## ScZr₂Al₃ [#74]
DFT-r2SCAN results
remark: metallic, and in good metals electrons carry most of the heat
bulk-to-shear modulus ratio: 1.74
longitudinal sound velocity: 6.28 km/s
sound velocity vT (shear mode): 3.58 km/s
Debye sound velocity vD: 3.98 km/s
Debye temperature: 442 K
minimum lattice contribution to the thermal conductivity: 1.0 W m⁻¹ K⁻¹